| formula | symmetry | system | theory | remark | result | measured |
|---|---|---|---|---|---|---|
| WPt$_6$In | P4/mmm | - | r²SCAN | - | CIELAB lightness 83; a* value 1; color parameter b* -3; metric chroma C*$_{ab}$ 3 | - |
| baddeleyite (zirconia) | - | Mo atom occupying a Zr lattice site, substitution level 1/8 | HSE06 | doubtful | calculated maximum gap around the Fermi energy 3.044 eV | undoped ZrO2 (monoclinic, P21/c): band gap 5.83 eV (direct) |
| Ce$_2$Ir$_3$Cu | R-3m | - | r²SCAN | - | Ce 5d electron count per atom (filled states) 2.5; mean energy of the filled cerium 5d states measured from the Fermi level -3.01 eV; Ce 4f electron count per atom (filled states) 1.1; mean energy of the filled cerium 4f states measured from the Fermi level -1.07 eV; Ir 5d electron count per atom (filled states) 7.9; mean energy of the filled iridium 5d states measured from the Fermi level -2.96 eV | - |
| TiIn | Pnma | - | r²SCAN | - | absolute value of eQV_zz/h at the indium nucleus 176 MHz; max. NQR freq. (In) 28.2 MHz | - |
| BaZrAs2 | P63/mmc | - | TM | - | D(E) averaged from about 0.4 eV below to about 0.4 eV above E$_F$ 0.224 states/eV per atom | - |
| C$_9$H$_4$MnN$_2$O$_4$ | P2$_1$/c | - | r2SCAN+rVV10 | - | mean atomic spin moment of manganese including its induced spin density 5 μB | - |
| CaYPt4In2 | P-6m2 | - | r2SCAN+SOC | - | mean atomic volume 20.2 Å³ per atom | - |
| Hf$_2$PdGa$_2$ | P4/mbm | - | r²SCAN | - | absorption cross section per particle volume (C$_{abs}$/V) for a small sphere immersed in water, 400 to 700 nm 12 μm²/μm³; absorption cross section per particle volume (C$_{abs}$/V) for a small sphere immersed in water, 700 to 1350 nm 5.4 μm²/μm³ | - |
| BeHg$_2$ZnTe$_4$ | P-4m2 | - | MGGAC | - | calculated direct band gap 1.667 eV | - |
| amorphous Ge28Sb19Se27Te26 | - | - | r2SCAN+rVV10 | a learned potential made the glass; its conductivities tend to be high | κ$_{min}$ (Cahill-Pohl, 300 K) 0.28 W m-1 K-1; high-temperature amorphous limit of thermal conductivity (Cahill–Pohl) 0.29 W m-1 K-1; longitudinal wave velocity 2.41 km s⁻¹; v$_T$ 1.31 km s⁻¹ | - |
| CaY$_4$Zn$_5$ | P4/mmm | - | r²SCAN | - | absorption cross section per particle volume (C$_{abs}$/V) for a small sphere immersed in water, 400 to 700 nm 18 μm²/μm³; absorption cross section per particle volume (C$_{abs}$/V) for a small sphere immersed in water, 700 to 1350 nm 7.6 μm²/μm³ | - |
| Na(110)/Sr-terminated SrHfO$_3$(101) stack | - | - | r2SCAN+rVV10 | this method failed a lab check: a work of adhesion's change between two substrates | work of separation 0.61 J/m²; adhesion work (no more than twice the surface energy of the metal) 0.53 J/m²; Young's contact angle 0 degrees | - |
| ScTiPd$_4$Al$_2$ | P4/mmm | - | r²SCAN | - | elastic tensor component C$_{11}$ 233 GPa; elastic tensor component C$_{12}$ 99.5 GPa; elastic tensor component C$_{13}$ 137 GPa; elastic tensor component C$_{33}$ 186 GPa; elastic tensor component C$_{44}$ 59.5 GPa; elastic tensor component C$_{66}$ 29.6 GPa | - |
| HfInBi2 | R-3m | - | r2SCAN+rVV10 | - | absorption cross section per particle volume (C$_{abs}$/V) for a small sphere immersed in water, 400 to 700 nm 10 μm²/μm³; absorption cross section per particle volume (C$_{abs}$/V) for a small sphere immersed in water, 700 to 1350 nm 3.6 μm²/μm³ | - |
| ordered Mg$_{0.25}$Zn$_{0.75}$S | P-43m | Zn-on-S antisite defect | r2SCAN with HSE06 band edges | further charges may be stable | unpaired-electron count n$_{unp}$ at a net charge of +4 0.00; unpaired-electron count n$_{unp}$ at a net charge of +2 0.00; unpaired-electron count n$_{unp}$ at a net charge of +1 1; unpaired-electron count n$_{unp}$ at a net charge of 0 0.00; unpaired-electron count n$_{unp}$ at a net charge of -1 1 | - |
| NaHg$_2$O$_2$I | P6$_2$22 | - | r2SCAN shifted to the HSE06 gap | - | calculated absorption edge offset above E$_g$ 0.86 eV; photon energy at which the direct absorption coefficient reaches 10 μm⁻¹ 3.73 eV; optical absorption coefficient for vertical transitions at a wavelength of 589 nm 0.00 per μm; maximum theoretical PV efficiency for a 0.5-micrometer-thick absorber (direct absorption only) 2.5 % | - |